monoclinic Rb5InI6 in C2/m, no. 12; r2SCAN+rVV10; energy above hull 15 meV/atom; cohesive energy 2.79 eV/atom; density 3.81 g/cm³; formation energy with spin-orbit coupling -1.482 eV/atom
trigonal TbMgInCl6 in P-31c, no. 163; r2SCAN+rVV10 (remark: 4f levels left out); energy above hull 42 meV/atom; density 3.24 g/cm³
K3PrDy2S6 in C2/m; r2SCAN+rVV10 (remark: 4f levels left out); energy above hull 5 meV/atom; density 4.09 g/cm³
LuY15O24 in C2; r2SCAN meta-GGA; energy above hull 1 meV/atom; cohesive energy 7.23 eV/atom; density 5.29 g/cm³
tetragonal AgBS2 in I-42d, no. 122; r2SCAN meta-GGA; energy above hull 44 meV/atom; cohesive energy 4.07 eV/atom; density 4.70 g/cm³
monoclinic Rb3TlPu2Te6 in C2/m, no. 12; r2SCAN+rVV10; energy above hull 58 meV/atom; cohesive energy 3.41 eV/atom; density 6.11 g/cm³; formation energy with spin-orbit coupling -1.134 eV/atom
monoclinic NaZr2TiF11 in C2/m, no. 12; r2SCAN+U; energy above hull 12 meV/atom; density 3.46 g/cm³
monoclinic Y(OH)2Cl in P2_1/m, no. 11; r2SCAN+rVV10; energy above hull 0.0 meV/atom; cohesive energy 5.03 eV/atom; density 3.76 g/cm³
monoclinic Rb2CeO3 in C2/m, no. 12; r2SCAN meta-GGA; energy above hull 0.0 meV/atom; cohesive energy 4.90 eV/atom; density 5.18 g/cm³ [measured: Rb2CeO3 (high-temperature, α-NaFeO2 type, R-3m): density 4.94 g/cm³ (powder)]
monoclinic K4CrO4(NO3)2 in P2_1/c, no. 14; r2SCAN meta-GGA; energy above hull 0.0 meV/atom; cohesive energy 4.15 eV/atom; density 2.51 g/cm³
monoclinic K2Ti2Se5 in C2/c, no. 15; r2SCAN+rVV10; energy above hull 23 meV/atom; cohesive energy 4.17 eV/atom; density 3.91 g/cm³
monoclinic Cs3VO3Se in P2_1/m, no. 11; r2SCAN+rVV10; energy above hull 0.0 meV/atom; cohesive energy 4.52 eV/atom; density 4.56 g/cm³